First-principles data

Formula; Symmetry; System; Theory; Result
Co10SnB3; Fm-3m; -; r²SCAN; net moment 0.81 μB/atom
intermetallic MnRu3; No. 194; double counting: fixed, bands: r2scan, kelvin: 600; r²SCAN+DMFT at 600 K with a fixed double counting, paramagnetic; "paramagnet's gap by DMFT 0.0 eV; mass enhancement by DMFT 1.46; electronic heat capacity coefficient γ by DMFT, per formula unit 13.7 mJ/(mol K²)"